DFT results

Crystal, Space group, Theory, Result
K6Lu5VO12, P-3m1, r2SCAN+U, unit cell volume 354.0 Å³; number of formula units Z 1
K2Mn3O4, Fddd, r²SCAN, volume of the conventional unit cell 1045 Å³; number of formula units Z 8; volume per atom 14.51 Å³
double perovskite Sr2CoOsO6, I4/m, GGA-PBEsol, cell volume V 236.6 Å³; number of atoms in the cell 20
Lu3CuSiS7, P6_3, r2SCANh, cell volume (Z = 2) 546.0 Å³
VNiSi, Pnma, r²SCAN, unit cell volume (12 atoms) 146.3 Å³
Zn2GaTaN4, I-4, r²SCAN, unit cell volume 196.2 Å³; number of formula units Z 2; volume per atom 12.26 Å³
TiNb, Cmmm, PET-OMat-S (machine-learned potential), cell volume V 70.74 Å³; number of formula units Z 2
Zr4PtAg, P4/mmm, r²SCAN, unit cell volume 124.1 Å³; number of formula units Z 1; volume per atom 20.69 Å³